* potassium phosphide (K2P3) (No. 70): hybrid DFT (HSE06) calculated direct gap Eg^dir 1.65 eV
* lanthanum yttrium aluminum oxide (LaYAl2O6) (No. 44): hybrid DFT (HSE06) formation energy from the elements -3.43 eV per atom